Computed values

[DFT (r2SCAN)] Mg2Pd2Al3 [C2/m]: λ_dip (reflectance) = 390 nm, R at the reflectance dip = 54 %
[DFT (r2SCAN)] SrRh3B2 [P6/mmm]: λ_dip (reflectance) = 390 nm, R at the reflectance dip = 38 %
[DFT (r2SCAN)] BiInTaO6 [P42nm]: λ_dip (reflectance) = 430 nm, R at the reflectance dip = 11 %
[DFT (r2SCAN)] Ti2NbZn [P4/mmm]: λ_dip (reflectance) = 660 nm, R at the reflectance dip = 52 %
[DFT (r2SCAN)] CaY3Co [Pm-3m]: λ_dip (reflectance) = 530 nm, R at the reflectance dip = 50 %
[r2SCAN+rVV10] Y4PtTe2Se [P2/m]: λ_dip (reflectance) = 620 nm, R at the reflectance dip = 25 %
[DFT (r2SCAN)] La2CoPdN [P4/mmm]: λ_dip (reflectance) = 720 nm, R at the reflectance dip = 45 %
[DFT (r2SCAN)] CoBe3 [I4/mmm]: λ_dip (reflectance) = 470 nm, R at the reflectance dip = 45 %
[DFT (r2SCAN)] LaAu2Sb [Pmmn]: λ_dip (reflectance) = 450 nm, R at the reflectance dip = 44 %
[DFT (r2SCAN)] Ba2Ag3ZnIn4 [P-4m2]: λ_dip (reflectance) = 400 nm, R at the reflectance dip = 43 %
[DFT (r2SCAN)] Sr2Rh3CuGa4 [P-4m2]: λ_dip (reflectance) = 500 nm, R at the reflectance dip = 53 %
[DFT (r2SCAN)] La6RuRhIr2 [R3]: λ_dip (reflectance) = 560 nm, R at the reflectance dip = 48 %
[DFT (r2SCAN)] Zr2Pd8Si [Immm]: λ_dip (reflectance) = 670 nm, R at the reflectance dip = 48 %
[DFT (r2SCAN)] GaZrSe [I4/mmm]: λ_dip (reflectance) = 440 nm, R at the reflectance dip = 41 %
[DFT (r2SCAN)] Ca2Cu3ZnAl4 [P-4m2]: λ_dip (reflectance) = 530 nm, R at the reflectance dip = 59 %
[DFT (r2SCAN)] Y2IrCu3Ga4 [P-4m2]: λ_dip (reflectance) = 490 nm, R at the reflectance dip = 44 %